Calculated properties

film of B1 MgO (100) on cubic TiC (100)
functional: r2SCAN+rVV10
remark: an idealized interface; this method failed its lab check
frozen-ion inverse interfacial capacitance: 1.4 m²/F
added EOT (electronic response only): 0.5 Å